First-principles data

Task: estimate the r2SCAN+rVV10 result for orthorhombic bismuth metasilicate (100) on top of tetragonal zinc germanium phosphide (100).
Answer: ideal work of separation 1.46 J/m^2 and closest atomic contact across the interface 1.82 Å

Q: What does r2SCAN+rVV10 give for rhombohedral NaTlO2(10-14) on top of cubic gallium arsenide (110)?
A: The ideal work of separation is 0.717 J/m^2, the closest atomic contact across the interface is 1.80 Å and the interface dipole potential is -1.34 eV.

Task: estimate the r2SCAN+rVV10 result for Fm-3m LiF(100) on P41212 MgAs4(101).
Answer: ideal work of separation 0.311 J/m^2, closest atomic contact across the interface 1.98 Å and interface dipole potential -1.34 eV

Q: What does r2SCAN+rVV10 give for B2 YAg(111) on top of hexagonal perovskite Ba5Nb4O15(0001) (remark: this method failed a lab check: work of separation)?
A: The ideal work of separation is 2.09 J/m^2.

Task: estimate the r2SCAN+rVV10 result for rhombohedral barium titanate (11-20) on top of orthorhombic nickel ferrite (100) [spinel (110)].
Answer: ideal work of separation 2.56 J/m^2, closest atomic contact across the interface 1.89 Å and interface dipole potential -0.93 eV

Task: estimate the r2SCAN+rVV10 result for cubic Sr3SnO(110) on top of cubic TiW(110) [bcc (110)].
Answer: ideal work of separation 1.26 J/m^2, closest atomic contact across the interface 2.80 Å and work function of Sr3SnO minus that of TiW -2.78 eV

Task: estimate the r2SCAN+rVV10 result for P6/mmm ZrB2(0001) on Pmmn Cu3Al(021).
Answer: ideal work of separation 3.82 J/m^2, closest atomic contact across the interface 2.55 Å and work function of ZrB2 minus that of Cu3Al -0.07 eV

Q: What does r2SCAN+rVV10 give for orthorhombic molybdenum trioxide (100) on top of hexagonal indium nitride (10-10)?
A: The ideal work of separation is 0.542 J/m^2, the closest atomic contact across the interface is 2.25 Å and the interface dipole potential is 1.42 eV.

Task: estimate the r2SCAN+rVV10 result for rock-salt thorium monophosphide (100) on top of rock-salt PaAs(100).
Answer: ideal work of separation 2.48 J/m^2, closest atomic contact across the interface 2.84 Å and work function of ThP minus that of PaAs -0.357 eV

Q: What does r2SCAN+rVV10 give for orthorhombic lead zirconate (100) on top of cubic beryllium sulfide (110)?
A: The ideal work of separation is 0.681 J/m^2, the closest atomic contact across the interface is 1.52 Å and the interface dipole potential is -1.19 eV.

Q: What does r2SCAN+rVV10 give for trigonal selenium(10-10) on top of tetragonal neodymium oxybromide (001)?
A: The ideal work of separation is 0.19 J/m^2, the closest atomic contact across the interface is 3.48 Å and the interface dipole potential is -0.02 eV.

Q: What does r2SCAN+rVV10 give for hexagonal molybdenum mononitride (10-10) on top of L10 platinum manganese (001)?
A: The ideal work of separation is 3.56 J/m^2 and the closest atomic contact across the interface is 1.93 Å.

Q: What does r2SCAN+rVV10 give for tetragonal germanium dioxide (100) on top of tetragonal copper indium diselenide (101), fit 2?
A: The ideal work of separation is 0.317 J/m^2, the closest atomic contact across the interface is 2.26 Å and the interface dipole potential is 0.640 eV.

Task: estimate the r2SCAN+rVV10 result for tetragonal strontium orthotitanate (001) on top of tetragonal Ga2AsP(001) [zincblende (100)].
Answer: ideal work of separation 1.23 J/m^2, closest atomic contact across the interface 1.89 Å and interface dipole potential -3.11 eV

Task: estimate the r2SCAN+rVV10 result for monoclinic tantalum trisulfide (10-2) on top of orthorhombic ruthenium diboride (110).
Answer: ideal work of separation 0.97 J/m^2, closest atomic contact across the interface 1.88 Å and work function of TaS3 minus that of RuB2 -0.58 eV

Task: estimate the r2SCAN+rVV10 result for CdSb-type zinc monoarsenide (010) on top of rhombohedral zinc hexafluorostannate (01-12).
Answer: ideal work of separation 0.27 J/m^2, closest atomic contact across the interface 2.16 Å and interface dipole potential -0.86 eV

Q: What does r2SCAN+rVV10 give for cubic gallium phosphide (100) on top of orthorhombic barium carbonate (101)?
A: The ideal work of separation is 0.721 J/m^2, the closest atomic contact across the interface is 1.99 Å and the interface dipole potential is 2.25 eV.

Task: estimate the r2SCAN+rVV10 result for P21/m Bi2In4S9(001) on P-4m2 Ga2AsP(100) [zincblende (110)].
Answer: ideal work of separation 1.04 J/m^2, closest atomic contact across the interface 2.30 Å and interface dipole potential 0.05 eV

Q: What does r2SCAN+rVV10 give for tetragonal manganese(II) fluoride (110) on top of tetragonal InGaSb2(100) [zincblende (110)]?
A: The ideal work of separation is 0.43 J/m^2, the closest atomic contact across the interface is 2.00 Å and the interface dipole potential is 0.84 eV.

Q: What does r2SCAN+rVV10 give for Fe(110) on TaN(10−11) (ε-TaN structure)?
A: The ideal work of separation is 3.71 J/m^2, the metal–substrate work of adhesion Wa (not exceeding 2σ_metal) is 3.71 J/m^2, the Young–Dupré contact angle is 72 deg and the interfacial separation is 1.55 Å.

Task: estimate the r2SCAN+rVV10 result for α-Al(111) on top of δ-Ni2Si(100).
Answer: ideal work of separation 3.56 J/m^2, closest atomic contact across the interface 2.30 Å and work function of Al minus that of Ni2Si -0.433 eV

Task: estimate the r2SCAN+rVV10 result for hexagonal cadmium sulfide (10-10) on top of hexagonal molybdenum ditelluride (0001).
Answer: ideal work of separation 0.280 J/m^2, closest atomic contact across the interface 3.38 Å and interface dipole potential 0.430 eV

Task: estimate the r2SCAN+rVV10 result for D03 LaMg3(111) on top of paraelectric barium aluminate (0001) (remark: this method failed a lab check: work of separation).
Answer: ideal work of separation 2.57 J/m^2

Task: estimate the r2SCAN+rVV10 result for trigonal Mg4Ta2O9(0001) on top of rhombohedral Bi2GeTe4(0001).
Answer: ideal work of separation 0.38 J/m^2, closest atomic contact across the interface 3.06 Å and interface dipole potential -0.03 eV

Q: What does r2SCAN+rVV10 give for P4/mmm FeNi(101) on R-3m Cs2O(0001) (remark: this method failed a lab check: work of separation)?
A: The ideal work of separation is 0.67 J/m^2.

Q: What does r2SCAN+rVV10 give for P-3m1 La2O2S(0001) on P4/nmm LaOBr(001)?
A: The ideal work of separation is 0.266 J/m^2, the closest atomic contact across the interface is 3.15 Å and the interface dipole potential is 0.0800 eV.

Task: estimate the r2SCAN+rVV10 result for the Ta2Se bilayer (remark: this method failed a lab check: work of separation).
Answer: W_sep 0.547 J/m^2

Q: What does r2SCAN+rVV10 give for trigonal platinum diselenide (0001) on top of monoclinic zinc pyrovanadate (021) (remark: this method failed a lab check: work of separation)?
A: The ideal work of separation is 0.262 J/m^2.

Task: estimate the r2SCAN+rVV10 result for cubic indium phosphide (110) on top of chalcopyrite copper aluminum ditelluride (110).
Answer: work of separation W_sep 1.37 J/m^2, minimum atom–atom separation across the interface 2.22 Å and interface dipole energy -0.08 eV

Q: What does r2SCAN+rVV10 give for cubic trimolybdenum silicide (100) on top of bcc vanadium(110), fit 3?
A: The ideal work of separation is 5.37 J/m^2, the closest atomic contact across the interface is 2.19 Å and the work function of Mo3Si minus that of V is -0.845 eV.

Task: estimate the r2SCAN+rVV10 result for Cu3Au(111) on Ni2B(101) (CuAl2 structure).
Answer: ideal work of separation 3.35 J/m^2, metal–substrate work of adhesion Wa (not exceeding 2σ_metal) 3.26 J/m^2, Young–Dupré contact angle 0 deg and interfacial separation 1.76 Å

Q: What does r2SCAN+rVV10 give for cubic Ba3SnO(110) on top of β-Ta2N(10-10)?
A: The ideal work of separation is 1.47 J/m^2, the closest atomic contact across the interface is 2.77 Å and the work function of Ba3SnO minus that of Ta2N is -2.26 eV.